DFT (r2SCAN) gives Na3Al(BO3)2 (P-3m1, trigonal) an atomic volume of 10.6 Å^3/atom.
PET-OMAD-S (machine-learned potential) predicts that the scandium bismuth antimonide Sc4BiSb3 (Pm-3m, cubic) has a transverse wave speed c_T in a polycrystalline solid of 2.392 km s⁻¹ and a Debye characteristic temperature from elastic data of 271.6 K.